Within r²SCAN+D3(BJ), BaVI4 (space group P2/m, No. 10) (remark: another spin order may be lower) is found to have a magnetic moment of 3.0 μB/formula unit.
Within r²SCAN+rVV10, CuCd2InSe4 (space group I-42m, No. 121) is found to have a total magnetic moment of 0.00 μB/formula unit.
FrRuF6 (space group R-3) was studied in HISS (remark: another spin order may be lower), where its magnetic moment equals 3.00 μB per formula unit.
germanous oxide (GeO) (space group P2_12_12_1, No. 19) was studied in HSE06, where its total magnetic moment equals 0.00 μB per formula unit.